Q: What does vdW-DF-C09 give for Cu3C (P6322)?
A: The conventional cell volume is 85.52 Å³ and the number of atoms in the cell is 8.